Computed values

vdW-DF-C09 predicts that R8 Si (R-3) has a cell volume V (hexagonal axes, 24 atoms) of 438.9 Å³. r²SCAN predicts that NaPSe3 (P-1) has a cell volume V of 267.6 Å³ and a number of formula units Z of 2. r2SCAN+D3(BJ)-ATM+SOC predicts that Rh7Li (Fm-3m) has a cell volume V (32 atoms) of 427.6 Å³. r²SCAN gives CdTi(BO3)2 (R-3) a cell volume V (hexagonal axes, Z = 3) of 303.0 Å³. PET-OMAD-S (machine-learned potential) gives ZnAl3C3 (R3m) a cell volume V (hexagonal axes, Z = 3) of 245.2 Å³. EAM (force field) predicts that TaAuAg (P4/nmm) has a cell volume V of 104.9 Å³ and a number of formula units Z of 2. HSE predicts that Au2GaAsSe4 (I-4) has a cell volume V of 415.9 Å³ and a number of atoms in the cell of 16. r2SCAN+rVV10 predicts that KAgHfTe2Se (P21/m) has a cell volume V (Z = 2) of 339.2 Å³.